DFT results

crystal & symmetry & theory & elastic constant (C45) [GPa] & elastic constant (C46) [GPa] & elastic constant (C56) [GPa] \\
\hline
C18H12Lu2O14 & P-1, #2 & r2SCAN+rVV10 & -4.1 & 0.7 & -1.2 \\